Calculated properties

[DFT (r2SCAN)] triclinic In2B3Se3 (P-1), (001)-oriented surface (remark: perhaps lowered by a distortion): E_surf = 0.17 J/m²
[DFT (r2SCAN)] orthorhombic Mg6CoGa2 (Imm2): net magnetization = 0.11 μB/atom
[r²SCAN+rVV10 with HSE06 band edges] monoclinic GeSeS (P2_1/c), H_i, in the growth that favours it most (remark: further charges may be stable): energy of formation for net charge +1 with the electron chemical potential at the VBM = 0.04 eV, energy of formation for net charge 0 with the electron chemical potential at the VBM = 1.83 eV, energy of formation for net charge -1 with the electron chemical potential at the VBM = 3.55 eV
[DFT (r2SCAN)] monoclinic Y2O3, +3% biaxial strain in the (010) plane: reciprocal of the direction-averaged inverse hole effective mass = 1.387 m₀, E_strained − E_unstrained = 19.46 meV per atom, ⟨σ_∥⟩ (tension positive) = 7.707 GPa
[DFT (r2SCAN)] tetragonal GeSb2Se4 (I-4m2): lattice parameter a = 5.698 Å, length of lattice vector c = 11.26 Å, ρ = 5.742 g cm⁻³, nearest-neighbor distance averaged over all atoms = 2.818 Å
[DFT (PBEsol)] corundum-type In2O3, -1.5% biaxial strain in the (11-20) plane (remark: doubtful): mean electronic dielectric constant ε_∞ = 5.094, mean long-wavelength refractive index = 2.257 [experimental value: unstrained In2O3 (Ia-3): electronic permittivity 4.5, refractive index 1.95 (at 1250 nm)]
[DFT (r2SCAN)] cubic TaRuAs (F-43m) (remark: signs depend on the cell's orientation): piezoelectric coefficient d14 = -4.7 pC/N
[r²SCAN+rVV10] monoclinic C6H6AgNO2 (P2_1/c): m_e* at 2° from a = 4.7 m₀, conduction-band effective mass at 2° from the normal to the (001) plane = 13 m₀, b-axis electron effective mass = 13 m₀
[r²SCAN shifted to the HSE06 gap] tetragonal Be5Te3Se2 (I-4m2): long-wavelength index of refraction = 2.53, high-frequency relative permittivity = 6.39, real refractive index (589 nm) = 2.65, double refraction at long wavelengths = 0.010, birefringence value (Δn) at λ = 589 nm = 0.014, E_onset (direct absorption, α = 1/μm) = 3.94 eV
[DFT (r2SCAN)] a-HfSiO4, Ce_Si, mean over sites, Fermi level at the valence band's top, against fcc Ce and Si (remark: the same calculation in HSE06 failed its lab check; a learned potential made the glass): formation energy of the defect with charge +1 = -0.31 eV, formation energy of the defect with charge 0 = -0.32 eV, formation energy of the defect with charge -1 = 2.63 eV
[DFT (PBEsol)] tetragonal Ti2AgCu (P4mm): incompressibility = 140 GPa
[DFT (r2SCAN)] Ba2MgSbO6 (Fm-3m): ρ = 6.24 g cm⁻³
[DFT (r2SCAN)] HfFe4P2 (P42/mnm): ρ = 8.70 g cm⁻³
[r²SCAN and r²SCAN+rVV10] rhombohedral Zn3In2Te6 (R3): maximum Pockels coefficient r_max = 7.95 pm/V, maximum n³r = 191 pm/V, max. EO figure of merit n³r/ε_r (ε_r parallel to the field) = 16.0 pm/V
[r²SCAN+U] CoSn2O5 (Cmcm): n(Co 3d) per atom summed over filled states = 7.2, mean energy of the filled cobalt 3d states measured from the valence band edge = -2.28 eV, n(Sn 5s) per atom summed over filled states = 0.6, mean energy of the filled tin 5s states measured from the valence band edge = -7.07 eV, n(Sn 5p) per atom summed over filled states = 0.9, mean energy of the filled tin 5p states measured from the valence band edge = -4.48 eV
[DFT (r2SCAN)] orthorhombic LiB(OH)4 (Pbca): phonon cutoff frequency = 3623 cm^-1, zone-center wavenumber ν_LO of the highest longitudinal mode = 3623 cm^-1, average phonon frequency = 1019 cm^-1, Θ_D from the first moment of the phonon DOS = 1955 K, width of the widest forbidden frequency range between phonon bands = 1898 cm^-1, energy of zero-point lattice vibrations = 189.5 meV per atom
[DFT (PBEsol)] cubic La3RuSn (Pm-3m), at 4 GPa: theoretical band gap = 0.00 eV
[r²SCAN+rVV10] V2CSe2 (P-3m1): imaginary dielectric function ε_2 (interband only) at 0.5 eV = 41, imaginary dielectric function ε_2 (interband only) at 0.75 eV = 23, imaginary dielectric function ε_2 (interband only) at 1 eV = 22, imaginary dielectric function ε_2 (interband only) at 1.25 eV = 15, imaginary dielectric function ε_2 (interband only) at 1.5 eV = 13, imaginary dielectric function ε_2 (interband only) at 2 eV = 16
[DFT (r2SCAN)] hexagonal ScCd3 (P6_3/mmc): modulus of elasticity in shear = 28.5 GPa, Young's modulus = 75.2 GPa, Poisson ratio = 0.32, ρ = 7.52 g cm⁻³, bulk modulus = 69.7 GPa, A_U = 0.51
[DFT (PBEsol)] monoclinic B4SbAsP2 (Pm), +1.5% shear strain between [010] and [001] (remark: doubtful: the gap is so narrow that the bands may be inverted): reciprocal of the direction-averaged inverse hole effective mass = 0.339 m₀
[hybrid DFT (HSE06)] baddeleyite-type TiO2 (P2_1/c), +3% biaxial strain in the (001) plane (remark: doubtful: it relaxed to a cell whose proportions differ from the given one's by over 8%): minimum optical phonon frequency ω_min at the Γ point (imaginary modes negative) = 76.53 cm^-1
[DFT (r2SCAN)] tetragonal In4GeS3 (I4/mmm), (001)-oriented surface, In2GeS-terminated, with In2S2 beneath: electron work function = 4.09 eV
[PET-OMat-S (machine-learned potential)] YLu3As2SbBi (Pm): Voigt–Reuss–Hill shear modulus = 39.01 GPa, isotropic Young's modulus in the Voigt–Reuss–Hill (VRH) scheme = 98.05 GPa, maximum zone-centre phonon frequency ω_max of the modelled cell = 180.3 cm^-1, mixing energy relative to Lu4As2SbBi and Y4As2SbBi in the P2/m structure = 1.796 meV per atom, polycrystalline Poisson's ratio ν (Hill average) = 0.257, longitudinal acoustic velocity (polycrystalline average) = 3.727 km s⁻¹
[r²SCAN+rVV10] cubic TiN(100)/cubic RuSe2(100): shortest interatomic distance across the interface = 2.37 Å, interface dipole potential = -2.22 eV